* K2Pu2HfSe6 (space group #12): r2SCAN+rVV10 electrons per atom (filled shells, K 3p) 6.0, band centre from the valence band top (filled shells, K 3p) -14.10 eV, electrons per atom (filled shells, Pu 6d) 2.0, electrons per atom (filled shells, Pu 5f) 5.3, band centre from the valence band top (filled shells, Pu 5f) -0.60 eV, electrons per atom (filled shells, Hf 5d) 2.5
* Fe5Sn (space group P-3m1): r²SCAN plasma frequency 5.39 eV, rms Fermi velocity 5.08 ×10⁵ m/s, resistivity times mean free path 11.4 ×10⁻¹⁶ Ω m², lowest plasma frequency 4.97 eV, highest plasma frequency 5.59 eV, resistivity times mean free path along best axis 10.5 ×10⁻¹⁶ Ω m²
* La2Al2Te (space group R-3m): PET-MAD-S 1.6 (machine-learned potential) shear modulus (Hill average) 33.25 GPa, Young's modulus (Hill average) 83.30 GPa, elastic constant C11 104.6 GPa, elastic constant C12 32.83 GPa, elastic constant C13 36.70 GPa, elastic constant C33 85.15 GPa
* Pd2AuSb (space group #225): r²SCAN states at the Fermi level per eV per atom of its element (Pd 4d) 0.23, states at the Fermi level per eV per atom of its element (Au 5d) 0.086, states at the Fermi level per eV per atom of its element (Sb 5s) 0.044, states at the Fermi level per eV per atom of its element (Sb 5p) 0.43
* Ti2VIn (space group #123), (001) slab, Ti-terminated, with V beneath and, on the other side, In-terminated, with Ti beneath: r²SCAN mean surface energy 1.56 J/m², mean tensile surface stress averaged over directions 2.4 N/m
* K2NaCuF6 elpasolite: r²SCAN distance to the next valence band of its spin 0.00 eV
* Sc6Co5Zn (space group #71): r²SCAN resistivity times mean free path along worst axis 18.5 ×10⁻¹⁶ Ω m², spin polarisation of current 76 %
* Zr2Ni2InSb (space group #122): r²SCAN energy above hull 0.0 meV/atom, cohesive energy 4.99 eV/atom, density 7.80 g/cm³, formation energy with spin-orbit coupling -0.721 eV/atom
* KCuCl2 (space group #122), (001) in-plane biaxial strain of +1.5%: PBEsol static dielectric constant 9.7
* Zr3Cd3O (space group #227): r²SCAN volume 18.4 Å³/atom
* Ta(110)/ZrO2(111) (baddeleyite structure): r2SCAN+rVV10 with HSE06 band edges electron barrier 1.09 eV
* Sr2Ir3Ga9 (space group #15): r²SCAN volume 17.6 Å³/atom